| Crystal | Space group | Theory | Result |
|---|---|---|---|
| Ti₂MnIr₂CoAl₂ | P-4m2, No. 115 | AM05 | unit-cell volume 104.3 Å³; number of atoms in the cell 8 |
| Hf2ZrVO8 | Cmmm | DFT-PBEsol | volume of the unit cell 283.0 Å³; number of formula units Z 2 |
| MgPb4Se3Te2 | Cm | SevenNet-l3i5 (machine-learned potential) | conventional cell volume 611.3 Å³; number of formula units Z 2 |
| Ni3Pd2Ag3 | C2 | DFT-PBEsol | cell volume V (16 atoms) 220.8 Å³ |
| FeNbTe₂ | P2₁/c, No. 14 | r2SCAN+rVV10 | unit cell volume 380.8 Å³; number of atoms in the cell 16; volume per atom 23.80 Å³ |
| NpCuPO | P4/nmm, No. 129 | DFT-PBEsol | unit cell volume (Z = 2) 111.4 Å³ |
| Si₄GeC₃ | P-43m, No. 215 | DFT (LDA) | unit cell volume (8 atoms) 99.87 Å³; volume per atom 12.48 Å³ |
| ScInAuAl | Pmmm, No. 47 | TM | volume of the unit cell 74.50 Å³; number of formula units Z 1 |